crystal; space group; method; volume per atom [Å3/atom]
Co2Au5Si; Pbam, #55; r²SCAN; 15.9
LuRhSn; P-62m, #189; r²SCAN; 20.0